SrPb₂SnCl₈ [Pmmm] by r2SCAN meta-GGA -> E_g (r2SCAN, no SOC) 3.39 eV
RhAg₂Zn₄ [I4/mmm] by DFT-LDA (remark: doubtful: it includes the strain energy of another functional's geometry) -> formation enthalpy -0.1 eV/atom
MnScO₃ [P6₃cm], T/K = 600 by r2SCAN+U -> lattice thermal conductivity along the a axis within a single 100 nm grain 3.2 W/mK, intragranular κ_lat along the b axis (grain size 100 nm) 3.2 W/mK, intragrain lattice thermal conductivity along c for a grain size of 100 nm 5.0 W/mK
BaYBi [I4/mmm] by r2SCAN+rVV10 -> stiffness coefficient c11 60.3 GPa, stiffness coefficient c12 27.0 GPa, stiffness coefficient c13 20.8 GPa, stiffness coefficient c33 75.0 GPa, stiffness coefficient c44 12.4 GPa, stiffness coefficient c66 32.6 GPa